Computed values

Y₂Ni₅Cu₅ (space group Pmmm); r²SCAN (remark: 43% if the elements aren't told apart); area fraction of the dominant facet family in the Wulff shape: 30 %